Calculated properties

PdPtSbSn in P3m1 | PET-OMAD-S (machine-learned potential) | unit-cell volume 80.41 Å³ | number of atoms in the cell 4
In2Te3 in Cm | DFT-PBEsol | unit-cell volume 350.5 Å³ | number of atoms in the cell 10 | volume per atom 35.05 Å³
Mg2WMo in #99 | MACE-MPA-0 (machine-learned potential) | unit-cell volume (4 atoms) 72.27 Å³ | volume per atom 18.07 Å³
Na2P2Te3S3 in #8 | DFT-PBE | unit-cell volume 611.1 Å³ | number of formula units Z 2
Zn2SeTe in #156 | Stillinger-Weber (force field) | unit-cell volume 102.6 Å³ | number of formula units Z 1
WPd3Rh5 in #44 | SevenNet-l3i5 (machine-learned potential) | unit-cell volume (Z = 2) 266.8 Å³
W2Ru3Ir3 in P-6m2 | DFT-HSE06 | unit-cell volume (Z = 1) 112.0 Å³
AgMoTeO6 in #163 | DFT-r2SCAN | unit-cell volume (Z = 2) 241.9 Å³ | volume per atom 13.44 Å³